First-principles data

With r2SCAN with HSE06 band edges, we obtain for a S substitutional on F (S_F) in W2Ag3Na3O6F6 (No. 148) (remark: further charges may be stable) a zero phonon line (electron capture at charge 0) of 2.31 eV, a relaxation energy (electron capture at charge 0) of 0.81 eV, a mean phonon energy (electron capture at charge 0) of 46 meV, a classical barrier to nonradiative capture (electron capture at charge 0) of 0.69 eV, an emission peak if radiative (electron capture at charge 0) of 1.50 eV and an emission width at 300 K (electron capture at charge 0) of 0.54 eV. Calculations on a Cr substitutional on Zn (Cr_Zn) in LiNbO3-type ZnGeO3 with r2SCAN with HSE06 band edges (remark: further charges may be stable) yield a zero phonon line (electron capture at charge +2) of 2.61 eV, a relaxation energy (electron capture at charge +2) of 0.94 eV, a mean phonon energy (electron capture at charge +2) of 75 meV, a lower bound on the Huang Rhys factor (electron capture at charge +2) of 12.6, a classical barrier to nonradiative capture (electron capture at charge +2) of 0.73 eV and an emission peak if radiative (electron capture at charge +2) of 1.66 eV. Calculations on a Bi substitutional on S (Bi_S) in tungstenite (WS2) (No. 194) with r2SCAN+rVV10 with HSE06 band edges yield a zero phonon line (electron capture at charge 0) of 1.28 eV, a relaxation energy (electron capture at charge 0) of 0.08 eV, an emission peak if radiative (electron capture at charge 0) of 1.20 eV and an emission width at 300 K (electron capture at charge 0) of 0.15 eV. Calculations on interstitial O (O_i) in Li3NaSiO4 (No. 88) with r2SCAN with HSE06 band edges yield a zero phonon line (electron capture at charge 0) of 3.44 eV. Calculations on N on S's site in chalcopyrite AgInS2 (I-42d) with HSE06 hybrid DFT yield a zero phonon line (electron capture at charge 0) of 0.85 eV, a relaxation energy (electron capture at charge 0) of 0.29 eV, a mean phonon energy (electron capture at charge 0) of 31 meV, a lower bound on the Huang Rhys factor (electron capture at charge 0) of 9.4, a classical barrier to nonradiative capture (electron capture at charge 0) of 0.28 eV and an emission peak if radiative (electron capture at charge 0) of 0.57 eV. Calculations on a N substitutional on O (N_O) in Bi3TeO9B (No. 173) (direct coordinates 0.12 0.58 0.72, Wyckoff symbol 6c) with r2SCAN with HSE06 band edges yield a zero phonon line (electron capture at charge 0) of 2.83 eV, a relaxation energy (electron capture at charge 0) of 0.96 eV, a mean phonon energy (electron capture at charge 0) of 45 meV, a lower bound on the Huang Rhys factor (electron capture at charge 0) of 21.3, a classical barrier to nonradiative capture (electron capture at charge 0) of 0.91 eV and an emission peak if radiative (electron capture at charge 0) of 1.87 eV. With DD-RSH-CAM, we obtain for O vacancy in SrIn2O4 (Pnma) (site 4c at 0.48 0.25 0.28) (remark: further charges may be stable) a zero phonon line (hole capture at charge +1) of 3.36 eV, a relaxation energy (hole capture at charge +1) of 0.95 eV, a mean phonon energy (hole capture at charge +1) of 46 meV, a lower bound on the Huang Rhys factor (hole capture at charge +1) of 20.9, a classical barrier to nonradiative capture (hole capture at charge +1) of 1.52 eV and an emission peak if radiative (hole capture at charge +1) of 2.40 eV. Calculations on a Na substitutional on Hf (Na_Hf) in baddeleyite-type HfO2 with r2SCAN with HSE06 band edges yield a zero phonon line (electron capture at charge -2) of 4.05 eV, a relaxation energy (electron capture at charge -2) of 1.39 eV, a mean phonon energy (electron capture at charge -2) of 58 meV, a lower bound on the Huang Rhys factor (electron capture at charge -2) of 24.1, a classical barrier to nonradiative capture (electron capture at charge -2) of 1.27 eV and an emission peak if radiative (electron capture at charge -2) of 2.66 eV. Calculations on N on S's site in Li2CdSiS4 (Pmn21) (site 2a at 0 0.69 0.34) with r2SCAN with HSE06 band edges (remark: further charges may be stable) yield a zero phonon line (electron capture at charge 0) of 2.60 eV, a relaxation energy (electron capture at charge 0) of 0.71 eV, a mean phonon energy (electron capture at charge 0) of 52 meV, a lower bound on the Huang Rhys factor (electron capture at charge 0) of 13.8, a classical barrier to nonradiative capture (electron capture at charge 0) of 1.24 eV and an emission peak if radiative (electron capture at charge 0) of 1.88 eV. Calculations on a F substitutional on O (F_O) in LaSb5O12 (No. 166) (site multiplicity 18, Wyckoff letter h, frac. coords 0.12 0.88 0.13) with r2SCAN with HSE06 band edges yield a zero phonon line (hole capture at charge -1) of 3.26 eV, a relaxation energy (hole capture at charge -1) of 1.19 eV, a mean phonon energy (hole capture at charge -1) of 54 meV, a lower bound on the Huang Rhys factor (hole capture at charge -1) of 22.1, a classical barrier to nonradiative capture (hole capture at charge -1) of 0.89 eV and an emission peak if radiative (hole capture at charge -1) of 2.06 eV. Calculations on a Si-site vacancy (V_Si) in wurtzite-stannite MgCu2SiSe4 with HSE06 hybrid DFT (remark: further charges may be stable) yield a zero phonon line (hole capture at charge -2) of 1.18 eV, a relaxation energy (hole capture at charge -2) of 0.17 eV, a mean phonon energy (hole capture at charge -2) of 21 meV, a lower bound on the Huang Rhys factor (hole capture at charge -2) of 7.9, a classical barrier to nonradiative capture (hole capture at charge -2) of 1.51 eV and an emission peak if radiative (hole capture at charge -2) of 1.01 eV. With r2SCAN with HSE06 band edges, we obtain for an Al substitutional on Si (Al_Si) in X2 phase Y2SiO5 a zero phonon line (electron capture at charge 0) of 5.07 eV, a relaxation energy (electron capture at charge 0) of 1.24 eV, a mean phonon energy (electron capture at charge 0) of 60 meV, a lower bound on the Huang Rhys factor (electron capture at charge 0) of 20.8, a classical barrier to nonradiative capture (electron capture at charge 0) of 2.97 eV and an emission peak if radiative (electron capture at charge 0) of 3.83 eV.